Formula  Symmetry  Method  Absorption of a small sphere in water (400 to 700 nm) [μm²/μm³]  Absorption of a small sphere in water (700 to 1350 nm) [μm²/μm³]
Cu3Al  I4/mmm  r²SCAN  23  1.2
Sc-Rh-Ag compound Sc₆RhAg₅  Cmmm, orthorhombic  r²SCAN  26  9.1
calcium copper nickel nitride Ca₂CuNiN₂  Pmmm, orthorhombic  r²SCAN  17  9.6
Nb2V3Ir  P63/mmc  r²SCAN  10  3.3
Ti-Nb-Mo compound Ti₂NbMo₂  R3̄m, rhombohedral  r²SCAN  11  3.9
Y₄NiTe₂Se  P2/m, monoclinic  r2SCAN+rVV10  13  13
titanium palladium oxide Ti₃PdO  I4/mcm, tetragonal  r²SCAN  15  5.0
neodymium cobalt arsenide NdCo₂As₂  I4/mmm, tetragonal  r²SCAN  17  6.3